Computed values

[DFT (r2SCAN)] Ti3ZnC in Pm-3m, No. 221: net moment = 0.00 μB/formula unit
[r2SCAN+U] Ca2CoSiO6 in P21/c: net moment = 0.00 μB/formula unit
[DFT (LDA)] Ir2CoNi in C2/m, No. 12: net moment = 2.02 μB/formula unit
[DFT (r2SCAN)] Fe3Ni in Cmmm, No. 65: net moment = 8.85 μB/formula unit
[r2SCAN+rVV10] Hg4Po3Te in Pm, No. 6: net moment = 0.00 μB/formula unit
[DFT-PBEsol] MnFeB2 in I41md: net moment = 3.29 μB/formula unit
[r2SCAN+rVV10] Sc4MgAs4Te in P4/nmm, No. 129: net moment = 0.00 μB/formula unit
[r2SCAN+rVV10] MgGa2S4 in Pnma: net moment = 0.00 μB/formula unit
[r2SCAN+rVV10] Li3MgCr2Pd18 in I4mm, No. 107 (remark: not the ground state): net moment = 6.20 μB/formula unit
[DFT (r2SCAN)] K2HgNp3O12 in C2/m, No. 12: net moment = 1.00 μB/formula unit
[DFT (r2SCAN)] Ti2WB2C2 in P-6m2, No. 187: net moment = 0.00 μB/formula unit
[r2SCAN+rVV10] LuSc3Mn4Si4 in Pm, No. 6: net moment = 0.00 μB/formula unit